Within r2SCAN+U, BaSrYWO6 [P-1, No. 2] is found to have a conduction-band effective mass of 1.00 m0. Sc4CON2 [I4/mmm, No. 139] was studied in r²SCAN, where its Pugh ratio (K/G) equals 1.25, its P-wave velocity VP equals 9.78 km/s, its shear wave velocity equals 6.08 km/s, its average sound speed v_avg equals 6.70 km/s, its ΘD equals 881 K and its κph,min equals 2.4 W/(m K). Within HSE06+SOC, ordered PtSe0.5S0.5 [P-4m2, No. 115] is found to have an undoped electrical conductivity over relaxation time at 900 K of 0.0027 ×10¹⁸ per Ω m s. Within r2SCAN+rVV10, Cu2CdGeTe2Se2 [C2, No. 5] is found to have an electron effective mass perpendicular to the bc plane of 0.054 m0, a me* along b of 0.071 m0 and a me* along c of 0.071 m0. V2CoPd6 [Fmmm, No. 69] was studied in r²SCAN, where its Js equals 0.14 T and its spin polarization at the Fermi level equals 57 %. Within r²SCAN, Zr3ZnN [Pm-3m] (remark: metallic, and in good metals electrons carry most of the heat) is found to have a Pugh ratio (K/G) of 1.97, a P-wave velocity VP of 6.11 km/s, a shear wave velocity of 3.36 km/s, an average sound speed v_avg of 3.75 km/s, a ΘD of 431 K and a κph,min of 1.1 W/(m K). Mg3BiSb5 [I212121] was studied in AMSET without the carriers' screening of phonons (r2SCAN's bands fitted to HSE06's, with spin-orbit coupling), where its Fröhlich scattering fraction for electrons in the impurity-free crystal at 900 K equals 80 %, its AMSET peak σS² along the most favourable axis divided by σS² along the least favourable axis at equal n-type doping and 900 K equals 2.1, its maximum n-type power factor along the best axis at 900 K (AMSET) equals 62.7 μW/(cm K²), its electrical conductivity at an electron concentration of 10¹⁹ cm⁻³ and 900 K (AMSET) equals 77 S/cm and its μn from AMSET at 900 K and 10¹⁹ electrons/cm³ equals 48 cm²/(V s). Within MACE-MPA-0 (machine-learned potential), TiWCo4Ag2 [P-4m2, No. 115] (remark: without LO-TO splitting) is found to have a highest phonon wavenumber at q = 0 (without LO–TO splitting) of 253 1/cm. Ag2FeGeS4 [I-4, No. 82] was studied in r²SCAN, where its largest spin magnetic moment in an atom-centered sphere equals 3.25 Bohr magnetons. Within r²SCAN, Zn2ScO2(PO4) [C2/c, No. 15] is found to have a calculated direct band gap of 3.62 eV. AgCrTe4 [P2/m, No. 10] was studied in r2SCAN+rVV10, where its absolute local spin moment on Cr including SOC equals 3.10 Bohr magnetons. CrTiF6 [P-1, No. 2] was studied in r2SCAN+U, where its 11 component of the elastic stiffness tensor in Voigt notation equals 65.8 GPa, its 12 component of the elastic stiffness tensor in Voigt notation equals -14.4 GPa, its 13 component of the elastic stiffness tensor in Voigt notation equals 28.2 GPa, its 22 component of the elastic stiffness tensor in Voigt notation equals 68.2 GPa, its 23 component of the elastic stiffness tensor in Voigt notation equals 33.8 GPa and its 33 component of the elastic stiffness tensor in Voigt notation equals 111 GPa.